First-principles data

Crystal & Symmetry & Method & Result \\
\hline
HfZr₂O₃ & P-62c & r2SCAN meta-GGA & shear modulus μ 131 GPa; Young's modulus 328 GPa \\
La₂UTc₂ & C2/c & r²SCAN+rVV10 & shear modulus μ 26 GPa; Young's modulus 69 GPa \\
Cu2AuZn & P4/mmm & r2SCAN meta-GGA & shear modulus μ 43.4 GPa; Young's modulus 119 GPa; Poisson's ratio ν 0.37; mass per unit volume 11.9 g/cm³; bulk modulus B 149 GPa; universal anisotropy index (5G_V/G_R + K_V/K_R − 6) 1.2 \\
Ca₄LaS₅ & I4/mmm & r2SCAN meta-GGA & shear modulus μ 43.4 GPa; Young's modulus 107 GPa; Poisson's ratio ν 0.23; mass per unit volume 3.22 g/cm³; bulk modulus B 65.9 GPa; universal anisotropy index (5G_V/G_R + K_V/K_R − 6) 0.49 \\
MnRh₄Ge₂ & R-3m & r2SCAN meta-GGA & shear modulus μ 81.1 GPa; Young's modulus 214 GPa; Poisson's ratio ν 0.32; mass per unit volume 10 g/cm³; bulk modulus B 199 GPa; universal anisotropy index (5G_V/G_R + K_V/K_R − 6) 0.05 \\
K2P3 & Fmmm & r²SCAN+rVV10 & shear modulus μ 11.4 GPa; Young's modulus 28.9 GPa; Poisson's ratio ν 0.27; mass per unit volume 2.03 g/cm³; bulk modulus B 20.9 GPa; universal anisotropy index (5G_V/G_R + K_V/K_R − 6) 0.28 \\
Sc6Ru5 & Immm & r2SCAN meta-GGA & shear modulus μ 37 GPa; Young's modulus 101 GPa \\
ilmenite-type ZnMnO₃ & - & r²SCAN+U & shear modulus μ 63 GPa; Young's modulus 171 GPa \\
Ca₂AuZn & P2₁/m & r2SCAN meta-GGA & shear modulus μ 16.6 GPa; Young's modulus 44.2 GPa; Poisson's ratio ν 0.33; mass per unit volume 5.54 g/cm³; bulk modulus B 42.3 GPa; universal anisotropy index (5G_V/G_R + K_V/K_R − 6) 0.39 \\
TaNb3Mn8 & P1 & r2SCAN meta-GGA & shear modulus μ 97.4 GPa; Young's modulus 219 GPa; Poisson's ratio ν 0.12; mass per unit volume 8.56 g/cm³; bulk modulus B 94.9 GPa; universal anisotropy index (5G_V/G_R + K_V/K_R − 6) 0.07 \\
RbTl₂Ga₃F₁₂ & R-3m & r2SCAN meta-GGA & shear modulus μ 16.0 GPa; Young's modulus 41.8 GPa; Poisson's ratio ν 0.31; mass per unit volume 5.51 g/cm³; bulk modulus B 31.9 GPa; universal anisotropy index (5G_V/G_R + K_V/K_R − 6) 3.3 \\
Y₂FeSn₂ & C2/m & r2SCAN meta-GGA & shear modulus μ 42.3 GPa; Young's modulus 107 GPa; Poisson's ratio ν 0.26; mass per unit volume 6.47 g/cm³; bulk modulus B 74.6 GPa; universal anisotropy index (5G_V/G_R + K_V/K_R − 6) 0.11 \\
Mn₃FeCo₄ & P4/mmm & r2SCAN meta-GGA & shear modulus μ 117 GPa; Young's modulus 295 GPa \\
SbPO₂F₆ & P-1 & r²SCAN+rVV10 & shear modulus μ 8 GPa; Young's modulus 20 GPa \\
Cs₂PtIr₂Te₆ & P-31m & r²SCAN+rVV10 & shear modulus μ 22 GPa; Young's modulus 55 GPa \\
Ca₂BiO₄ & Fd-3m & r2SCAN meta-GGA & shear modulus μ 35.9 GPa; Young's modulus 97.0 GPa; Poisson's ratio ν 0.35; mass per unit volume 5.38 g/cm³; bulk modulus B 107 GPa; universal anisotropy index (5G_V/G_R + K_V/K_R − 6) 0.01 \\
SrZn₂F₆ & C2/m & r2SCAN meta-GGA & shear modulus μ 23.3 GPa; Young's modulus 62.3 GPa; Poisson's ratio ν 0.34; mass per unit volume 4.19 g/cm³; bulk modulus B 63.4 GPa; universal anisotropy index (5G_V/G_R + K_V/K_R − 6) 1.7 \\
BaIn₈ & I4/mmm & r2SCAN meta-GGA & shear modulus μ 10.5 GPa; Young's modulus 28.7 GPa; Poisson's ratio ν 0.36; mass per unit volume 6.81 g/cm³; bulk modulus B 34.5 GPa \\
CaYIr₂Al & Imm2 & r2SCAN meta-GGA & shear modulus μ 46.1 GPa; Young's modulus 122 GPa; Poisson's ratio ν 0.32; mass per unit volume 8.89 g/cm³; bulk modulus B 112 GPa; universal anisotropy index (5G_V/G_R + K_V/K_R − 6) 0.47 \\
Zr4RhCu & Cmmm & r2SCAN meta-GGA & shear modulus μ 51.1 GPa; Young's modulus 136 GPa; Poisson's ratio ν 0.33; mass per unit volume 7.62 g/cm³; bulk modulus B 129 GPa; universal anisotropy index (5G_V/G_R + K_V/K_R − 6) 0.33 \\
AgGaGeO₄ & R3c & r2SCAN meta-GGA & shear modulus μ 17 GPa; Young's modulus 44 GPa \\
C₈H₁₂Br₂Se & C2/c & r²SCAN+rVV10 & shear modulus μ 6.4 GPa; Young's modulus 16.6 GPa; Poisson's ratio ν 0.29; mass per unit volume 2.40 g/cm³; bulk modulus B 12.7 GPa; universal anisotropy index (5G_V/G_R + K_V/K_R − 6) 0.57 \\
BaZnOTe & P3m1 & r²SCAN+rVV10 & shear modulus μ 21.2 GPa; Young's modulus 55.7 GPa; Poisson's ratio ν 0.31; mass per unit volume 5.71 g/cm³; bulk modulus B 47.3 GPa; universal anisotropy index (5G_V/G_R + K_V/K_R − 6) 1.4 \\
Li₂TeS₃ & P2₁/c & r2SCAN meta-GGA & shear modulus μ 19.1 GPa; Young's modulus 46.0 GPa; Poisson's ratio ν 0.20; mass per unit volume 3.19 g/cm³; bulk modulus B 25.8 GPa; universal anisotropy index (5G_V/G_R + K_V/K_R − 6) 0.07 \\
Ca₃Rh₂Ge₃O₁₂ & Ia-3d & r2SCAN meta-GGA & shear modulus μ 67.1 GPa; Young's modulus 174 GPa; Poisson's ratio ν 0.30; mass per unit volume 5.18 g/cm³; bulk modulus B 146 GPa; universal anisotropy index (5G_V/G_R + K_V/K_R − 6) 0.10 \\
SrPd5As2 & Immm & r2SCAN meta-GGA & shear modulus μ 26.9 GPa; Young's modulus 74.7 GPa; Poisson's ratio ν 0.39; mass per unit volume 8.81 g/cm³; bulk modulus B 108 GPa; universal anisotropy index (5G_V/G_R + K_V/K_R − 6) 2.3 \\
Cu2CdSnTe2Se2 & Fmm2 & r²SCAN+rVV10 & shear modulus μ 20.5 GPa; Young's modulus 54.9 GPa; Poisson's ratio ν 0.34; mass per unit volume 5.95 g/cm³; bulk modulus B 56.6 GPa; universal anisotropy index (5G_V/G_R + K_V/K_R − 6) 0.90 \\
Tl₂BiInBr₆ & R3 & r²SCAN+rVV10 & shear modulus μ 3.0 GPa; Young's modulus 8.1 GPa; Poisson's ratio ν 0.38; mass per unit volume 5.68 g/cm³; bulk modulus B 5.5 GPa; universal anisotropy index (5G_V/G_R + K_V/K_R − 6) 9.6 \\
TbCu₂Si₂ & I4/mmm & r2SCAN meta-GGA & shear modulus μ 80.7 GPa; Young's modulus 199 GPa; Poisson's ratio ν 0.24; mass per unit volume 7.29 g/cm³; bulk modulus B 126 GPa; universal anisotropy index (5G_V/G_R + K_V/K_R − 6) 0.16 \\
Hf₄TiC₅ & I4/m & r2SCAN meta-GGA & shear modulus μ 190 GPa; Young's modulus 453 GPa; Poisson's ratio ν 0.19; mass per unit volume 11.3 g/cm³; bulk modulus B 246 GPa; universal anisotropy index (5G_V/G_R + K_V/K_R − 6) 0.01 \\
LaMo2Si2C & P4/mmm & r2SCAN meta-GGA & shear modulus μ 109 GPa; Young's modulus 270 GPa \\
Ca₈CuIn₂ & C2/m & r2SCAN meta-GGA & shear modulus μ 15.2 GPa; Young's modulus 38.3 GPa; Poisson's ratio ν 0.26; mass per unit volume 2.87 g/cm³; bulk modulus B 25.9 GPa; universal anisotropy index (5G_V/G_R + K_V/K_R − 6) 0.72 \\